Calculated properties

At the SevenNet-l3i5+D3(BJ) (machine-learned potential) level, WS3 (space group P4/nmm) (remark: doubtful: it relaxed to a cell whose proportions differ from the given one's by over 8%) shows a unit-cell volume of 238.0 Å³ and a number of atoms in the cell of 8.
According to PET-OMAD-S (machine-learned potential), NaScSe2 (space group P6_3/mmc) has a unit-cell volume (8 atoms) of 182.1 Å³ and a volume per atom of 22.76 Å³.
According to DFT-r2SCAN, K2H2TeS (space group Cm) has a unit cell volume of 305.9 Å³ and a number of formula units Z of 2.
According to rVV10, VPtS3Te (space group P3m1) has a conventional cell volume of 128.6 Å³, a number of formula units Z of 1 and a volume per atom of 21.44 Å³.
At the DFT-r2SCAN level, Ba3Ga2N4 (space group Pnna) shows a unit cell volume (Z = 4) of 655.6 Å³ and a volume per atom of 18.21 Å³.
According to DFT-PBEsol, TaPt2Pd (space group Pmmn) has a unit cell volume of 121.5 Å³, a number of atoms in the cell of 8 and a volume per atom of 15.19 Å³.
According to PET-OMat-S (machine-learned potential), Ga2SSe2 (space group Imm2) has a conventional cell volume of 253.8 Å³ and a number of atoms in the cell of 10.
According to DFT-PBEsol, paratellurite (TeO2) has a cell volume V of 173.0 Å³ and a number of formula units Z of 4.
At the DFT-PBEsol level, Ga2AlAsS3 (space group Cm) shows a volume of the conventional unit cell of 310.5 Å³ and a number of atoms in the cell of 14.
At the r2SCAN+SOC level, TaNbW2 (space group P4/mmm) shows a unit cell volume of 67.20 Å³ and a number of formula units Z of 1.
According to DFT-r2SCAN, K2TaVO6 (space group P4/mmm) has a unit-cell volume of 118.7 Å³ and a number of formula units Z of 1.
At the r2SCAN+rVV10 level, CaMg2Cl6 (space group P-31m) shows a volume of the unit cell of 216.3 Å³, a number of atoms in the cell of 9 and a volume per atom of 24.03 Å³.
At the PET-MAD-S 1.6 (machine-learned potential) level, SiSn (space group P3m1) shows a unit-cell volume of 163.9 Å³ and a number of atoms in the cell of 6.
According to DFT-PBEsol, Hf6AuSn (space group Pm-3) has a unit cell volume (Z = 1) of 161.8 Å³.
According to DFT-PBEsol, Fe5Ga2Ge (space group I4/mmm) has a conventional cell volume of 179.8 Å³, a number of formula units Z of 2 and a volume per atom of 11.24 Å³.
At the DFT-r2SCAN level, WC (space group P6_3/mmc) shows a cell volume V of 82.48 Å³ and a number of atoms in the cell of 8.